First-principles data

Within hybrid DFT (HSE06), Mn6SiPo4 (No. 139) is found to have a calculated VBM–CBM gap of 0.90 eV.
MgMnTeO6 (No. 149) (at a pressure of 8 GPa) was studied in DFT-LDA (remark: not the ground state), where its reciprocal of the direction-averaged inverse hole effective mass equals 2.729 mₑ and its maximum site-projected spin moment equals 2.544 μB.
Y3As2 (No. 164) was studied in r²SCAN+rVV10, where its calculated band gap of the monolayer equals 0.00 eV.
Within DFT (r2SCAN), Cd3SiO5 (P4/nmm) is found to have a static k value of 15.9.
Conduction electrons in Cu2InGaSe4 (No. 121) was studied in r²SCAN + SOC (remark: The undoped crystal's own electrons and holes change the coefficient by 10 μV/K or more up to 10¹⁸ per cm³ at 600 K and up to 10¹⁹ at 900 K, and the second set's often at heavier doping and lower temperature too. Those values hang on the gap, and on giving electrons and holes the same relaxation time. r2SCAN usually makes a gap too narrow. HSE06 gives these bands a gap of 0.78 eV), where its maximum S²σ/τ at 300 K equals 1.6 ×10¹⁰ W/(m K² s), its maximum S²σ/τ at 600 K equals 6.7 ×10¹⁰ W/(m K² s) and its maximum S²σ/τ at 900 K equals 15 ×10¹⁰ W/(m K² s).
Hf2ZrAs (No. 63) was studied in DFT (r2SCAN), where its D(EF) with spin-orbit interaction equals 0.57 per eV per atom.
Within r²SCAN+rVV10, R3m GeTe(11-20) on F-43m NbRuSb(110) is found to have an interfacial work of separation of 2.03 J m⁻², a closest atomic contact across the interface of 2.53 Å and an interface dipole (ID) of 0.47 eV.
Li5NbP3 (Imm2) was studied in DFT (r2SCAN), where its bulk elastic modulus equals 47 GPa.
RbPbPaS4 (No. 74) was studied in r²SCAN+rVV10, where its formation energy equals -1.41 eV/atom.
The (010) facet of Mg2TeSe (No. 8) (outermost layer Mg2TeSe, subsurface Mg2TeSe, from the bulk band edges) was studied in r²SCAN+rVV10, where its surface electron affinity equals 3.30 eV.
CsTlSnSe2 (No. 12) was studied in r²SCAN+rVV10, where its occupied Sn 5s band centre relative to the VBM equals -5.97 eV, its Sn 5p electron count per atom (filled states) equals 2.0, its Se 4p electron count per atom (filled states) equals 4.7 and its occupied Se 4p band centre relative to the VBM equals -2.10 eV.
GaAl4P5 (No. 44) was studied in DFT (r2SCAN), where its average electron effective mass equals 0.35 mₑ.
scheelite CaWO4(112) on top of monoclinic LuNbO4(010) was studied in r²SCAN+rVV10, where its interfacial work of separation equals 0.969 J m⁻², its closest atomic contact across the interface equals 2.28 Å and its interface dipole (ID) equals -0.0938 eV.
Within r²SCAN+rVV10 shifted to the HSE06 gap, Na3Ce2AcTe6 (No. 12) is found to have a calculated E_onset − Eg of 1.22 eV, a direct absorption edge (α = 10 μm⁻¹) of 3.74 eV, a direct contribution to the absorption coefficient at 589 nm of 0.00 per μm and a theoretical maximum power conversion efficiency of a 0.5 μm thick solar cell from direct absorption of 4.5 %.
Within r²SCAN+U, Na2MnSiO4(CO3) (No. 11) is found to have a zz component of the Na electric-field-gradient tensor in its principal axis system of 1.18 ×10²¹ V/m², a Na quadrupolar asymmetry parameter ηQ of 0.75, a Na quadrupolar coupling constant CQ (absolute value) of 2.98 MHz, a position of the highest-frequency peak in the sodium NQR spectrum of 1.62 MHz, a zz component of the Mn electric-field-gradient tensor in its principal axis system of -2.13 ×10²¹ V/m² and a Mn quadrupolar asymmetry parameter ηQ of 0.32.
The neutral gallium vacancy in defect stannite zinc gallium selenide (35-atom supercell, elemental reference states) was studied in PET-OMat-S+D3(BJ) (machine-learned potential), where its formation energy equals 3.95 eV.
BaCu2F8 (No. 5) was studied in r²SCAN + SOC (remark: The undoped crystal's own electrons and holes change the coefficient by 10 μV/K or more up to 10¹⁹ per cm³ at 900 K, and the second set's often at heavier doping and lower temperature too. Those values hang on the gap, and on giving electrons and holes the same relaxation time. r2SCAN usually makes a gap too narrow. HSE06 gives these bands a gap of 3.42 eV; The holes are so heavy that they may hop rather than move in bands, which the calculation assumes), where its σ/τ (undoped, best-conducting axis, 600 K) equals 0.00011 ×10¹⁸ per Ω m s, its σ/τ (undoped, best-conducting axis, 900 K) equals 0.0082 ×10¹⁸ per Ω m s, its σ2/τ (undoped, 600 K) equals 9.2e-05 ×10¹⁸ per Ω m s, its σ2/τ (undoped, 900 K) equals 0.0069 ×10¹⁸ per Ω m s, its undoped electrical conductivity over relaxation time along the third principal axis at 600 K equals 4.6e-05 ×10¹⁸ per Ω m s and its undoped electrical conductivity over relaxation time along the third principal axis at 900 K equals 0.0029 ×10¹⁸ per Ω m s.
Interstitial hydrogen in lithium orthoantimonate (No. 13) (in the growth limit that most favours this defect) was studied in r²SCAN with HSE06 band edges, where its defect formation energy ΔHD,q (q = +1, EF = EV) equals -2.13 eV and its defect formation energy ΔHD,q (q = -1, EF = EV) equals 6.82 eV.
Sc4MnPt5 (No. 123) was studied in DFT (r2SCAN), where its d(log moment)/d(log volume) equals 0.16 and its B equals 154 GPa.
MnAl2O4 spinel (Fd-3m) was studied in DFT (r2SCAN), where its mean atomic volume equals 9.8 Å^3/atom.
Within r²SCAN+rVV10 shifted to the HSE06 gap, CrVS4 (No. 187) is found to have a calculated E_onset − Eg of 0.53 eV, a direct absorption edge (α = 10 μm⁻¹) of 1.12 eV, a direct contribution to the absorption coefficient at 589 nm of 20 per μm and a theoretical maximum power conversion efficiency of a 0.5 μm thick solar cell from direct absorption of 10.8 %.
B1 gadolinium mononitride was studied in DFT (r2SCAN), where its Gd–N nearest-neighbor distance equals 2.49 Å.
In4Br7 (C2/c) was studied in r²SCAN+rVV10, where its In 5s electron count per atom (filled states) equals 1.6, its occupied In 5s band centre relative to the VBM equals -2.93 eV, its In 5p electron count per atom (filled states) equals 1.0, its Br 4p electron count per atom (filled states) equals 5.3 and its occupied Br 4p band centre relative to the VBM equals -2.23 eV.
Within hybrid DFT (HSE06), LiSrSeBr (No. 166) is found to have a calculated band gap of the monolayer of 4.39 eV.
Within DFT (r2SCAN), Hf3Zr2Rh3 (No. 71) is found to have a D(EF) with spin-orbit interaction of 0.56 per eV per atom and an atomization energy per atom with SOC of 6.30 eV/atom.
Within r²SCAN+rVV10, P-3m1 La2O2Se(01-11) on Cc Ga2Se3(010) is found to have an interfacial work of separation of 0.57 J m⁻², a closest atomic contact across the interface of 1.90 Å and an interface dipole (ID) of -1.31 eV.
potassium nickel trichloride (No. 185) was studied in r²SCAN+U and HSE06, where its elastic constant C11 equals 34.7 GPa, its elastic constant C12 equals 13.2 GPa, its elastic constant C13 equals 10.5 GPa, its elastic constant C33 equals 53.8 GPa and its elastic constant C44 equals 5.4 GPa.
Ho2RhIn8 (No. 123) was studied in DFT (r2SCAN), where its zz component of the Rh electric-field-gradient tensor in its principal axis system equals 0.20 ×10²¹ V/m² and its Rh quadrupolar asymmetry parameter ηQ equals 0.00.
Within r²SCAN+U shifted to the HSE06 gap, Ba3CrHf2O9 (No. 12) is found to have a n∞ of 2.13, a high-frequency dielectric constant of 4.55, a RI at 589 nm of 2.22, a long-wavelength birefringence of 0.104, a double refraction for 589 nm light of 0.166 and a direct absorption edge (α = 1 μm⁻¹) of 2.69 eV.
Pb2TeO5 (No. 15) was studied in DFT (r2SCAN), where its κph,a (300 K, r2SCAN BTE) equals 1.25 W/m-K, its BTE-calculated b-direction phonon thermal conductivity κph at 300 K in r2SCAN equals 1.24 W/m-K, its lattice contribution to the c-axis thermal conductivity at 300 K from Boltzmann transport theory at the r2SCAN level equals 1.89 W/m-K, its Λ at κ_cum/κL = 0.5 (r2SCAN phonon BTE, 300 K) equals 2.9 nm, its κL (avg., isotopically pure, 300 K, r2SCAN-BTE) equals 1.39 W/m-K and its four-phonon (4ph) share of scattering among the phonons responsible for heat transport at 300 K from the Peierls–Boltzmann equation in r2SCAN equals 17.4 %.
HfAlSi (No. 63) was studied in DFT (r2SCAN), where its Fermi-level DOS projected onto Hf 5d orbitals (per eV per Hf atom) equals 0.73, its Fermi-level DOS projected onto Al 3p orbitals (per eV per Al atom) equals 0.26 and its Fermi-level DOS projected onto Si 3p orbitals (per eV per Si atom) equals 0.084.
Within DFT (r2SCAN), Sc5Pd4Ga (P4/mmm) is found to have an unscreened Drude ħω_p of 5.17 eV, an unscreened plasma energy (minimum over polarisation directions) of 4.21 eV, a lowest plasmon energy ħω_pl of 11.52 eV, a LSPR quality factor −ε′/ε″ (λ = 633 nm) of 0.55, a solar absorptance αs (opaque) of 40 % and a T_vis of a 10 nm film of 48 %.